Simulation summary

Within SevenNet-l3i5 (machine-learned potential), VNi [P21/m] (-0.8% uniaxial strain along [010]) is found to have a lowest optical-branch frequency at the BZ center (negative for an imaginary mode) of 102.0 cm^-1.
AlIrTa [No. 74] was studied in GGA-PBEsol, where its lowest optical-branch frequency at the BZ center (negative for an imaginary mode) equals 15.45 cm^-1.
Within SevenNet-l3i5 (machine-learned potential), NdGa2Sb [P4/mmm] is found to have a lowest optical-branch frequency at the BZ center (negative for an imaginary mode) of -30.26 cm^-1.
Within PET-MAD-S 1.6+D3(BJ) (machine-learned potential), Ca3Cd2Cu2As4 [P-3m1] is found to have a lowest optical-branch frequency at the BZ center (negative for an imaginary mode) of 50.58 cm^-1.
Within rVV10, PSeCl [P3m1] is found to have a lowest optical-branch frequency at the BZ center (negative for an imaginary mode) of 97.89 cm^-1.
Within SevenNet-l3i5 (machine-learned potential), Np [No. 129] ((001) biaxial strain, ε = +3.6%) is found to have a lowest optical-branch frequency at the BZ center (negative for an imaginary mode) of 30.81 cm^-1.
ThTeF2 [No. 59] (-2.4% strain applied along the [001] axis) was studied in HSE, where its lowest optical-branch frequency at the BZ center (negative for an imaginary mode) equals 63.33 cm^-1.
Within r2SCAN+D3(BJ), PtNa2I6 [No. 148] is found to have a lowest optical-branch frequency at the BZ center (negative for an imaginary mode) of 33.58 cm^-1.
Within PET-OMAD-S (machine-learned potential), ZrAl2Ga [I4/mmm] is found to have a lowest optical-branch frequency at the BZ center (negative for an imaginary mode) of 86.94 cm^-1.
Ag5MgSr [No. 119] (-1.5% strain applied along the [001] axis) was studied in GGA-PBEsol, where its lowest optical-branch frequency at the BZ center (negative for an imaginary mode) equals 68.22 cm^-1.
spinel Co3Se4 [No. 227] was studied in PET-OMat-S (machine-learned potential), where its lowest optical-branch frequency at the BZ center (negative for an imaginary mode) equals 102.6 cm^-1.
LaIrZn [P-6m2] was studied in r²SCAN, where its lowest optical-branch frequency at the BZ center (negative for an imaginary mode) equals 60.83 cm^-1.
Within GGA-PBEsol, NiTaAs [No. 189] is found to have a lowest optical-branch frequency at the BZ center (negative for an imaginary mode) of 84.69 cm^-1, a basal-plane ρe-ph at 300 K of 68.51 μΩ-cm, a 300 K lattice-scattering resistivity along c of 39.02 μΩ-cm, an e-ph coupling constant of 0.521 and an electronic mean free path at T = 300 K of 3.492 nm.
CdHg4Se3Te2 [Imm2] (+1.6% biaxial strain in the (001) plane, other dimensions held) was studied in Stillinger-Weber (force field), where its lowest optical-branch frequency at the BZ center (negative for an imaginary mode) equals 33.87 cm^-1.
Within SevenNet-l3i5 (machine-learned potential), AlScSi [No. 109] is found to have a lowest optical-branch frequency at the BZ center (negative for an imaginary mode) of 55.44 cm^-1.
Within GGA-PBEsol, Al3InAs4 [No. 215] is found to have a lowest optical-branch frequency at the BZ center (negative for an imaginary mode) of 66.20 cm^-1, an orientation-averaged phonon thermal conductivity at 300 K of 23.33 W/(m·K) and a κl,avg (300 K, no isotope scattering) of 23.37 W/(m·K).
Within LDA, In2Au [No. 225] ((110) biaxial strain, ε = +0.5%) is found to have a lowest optical-branch frequency at the BZ center (negative for an imaginary mode) of 122.3 cm^-1.
Within r²SCAN, Ge3Pb3C2 [No. 8] is found to have a lowest optical-branch frequency at the BZ center (negative for an imaginary mode) of 31.57 cm^-1.
Within PET-OMat-S (machine-learned potential), Al4Rh2Pt [No. 65] is found to have a lowest optical-branch frequency at the BZ center (negative for an imaginary mode) of 107.3 cm^-1.
Within AM05, pyrochlore Sc2Si2O7 [Fd-3m] is found to have a lowest optical-branch frequency at the BZ center (negative for an imaginary mode) of -46.32 cm^-1.
Within LDA, BN [No. 42] (shear strain of +4.5% between the [001] and [100] directions) is found to have a lowest optical-branch frequency at the BZ center (negative for an imaginary mode) of 760.3 cm^-1.
InAlO2 [Pna21] was studied in SevenNet-0 (machine-learned potential), where its lowest optical-branch frequency at the BZ center (negative for an imaginary mode) equals 30.07 cm^-1.
Within GGA-PBEsol, YSF [Pnma] (-2% biaxial strain in the (001) plane) is found to have a lowest optical-branch frequency at the BZ center (negative for an imaginary mode) of 42.65 cm^-1, a direction-averaged optical dielectric constant of 4.692 and a static refractive index n(0) averaged over directions of 2.166.
Within HSE, L12 Ag3Mg [Pm-3m] is found to have a lowest optical-branch frequency at the BZ center (negative for an imaginary mode) of 98.95 cm^-1.
AlB5P5As [No. 6] (+1% strain applied along the [010] axis) was studied in r²SCAN, where its lowest optical-branch frequency at the BZ center (negative for an imaginary mode) equals 72.90 cm^-1.
Within r²SCAN, Zn6S4SeTe [P3m1] is found to have a lowest optical-branch frequency at the BZ center (negative for an imaginary mode) of 33.81 cm^-1, an orientation-averaged phonon thermal conductivity at 300 K of 10.52 W/(m·K), a lattice contribution to the thermal conductivity normal to the c axis at 300 K of 12.41 W/(m·K) and a κl,avg (300 K, no isotope scattering) of 10.95 W/(m·K).
LiO [No. 136] (pressure: 3 GPa) was studied in LDA, where its lowest optical-branch frequency at the BZ center (negative for an imaginary mode) equals 49.50 cm^-1, its direction-averaged optical dielectric constant equals 2.668, its static refractive index n(0) averaged over directions equals 1.633 and its birefringence n∥ − n⊥ relative to the optic axis equals -0.159.
Within HSE, TiAg4Te3S [No. 8] is found to have a lowest optical-branch frequency at the BZ center (negative for an imaginary mode) of 24.04 cm^-1.
Within rigid-ion Morse (force field), perovskite ScGdO3 (uniaxial strain ∥ [100]: +3%, transverse dimensions constant) is found to have a lowest optical-branch frequency at the BZ center (negative for an imaginary mode) of 62.34 cm^-1.
Within r2SCAN+D3(BJ), BiSeBr [No. 11] (at the lattice parameters of BiTeBr) is found to have a lowest optical-branch frequency at the BZ center (negative for an imaginary mode) of 30.39 cm^-1.
zincblende InN ((110) biaxial strain, ε = -1.5%) was studied in vdW-DF3-opt1, where its lowest optical-branch frequency at the BZ center (negative for an imaginary mode) equals 456.7 cm^-1.
Within GGA-PBEsol, CdNi8 [No. 139] is found to have a lowest optical-branch frequency at the BZ center (negative for an imaginary mode) of 137.2 cm^-1.